Computed values

formula  symmetry  method  unit cell volume [Å³]  number of formula units Z
PbGeS2  P2_1/c  HSE06+D3  375.2  4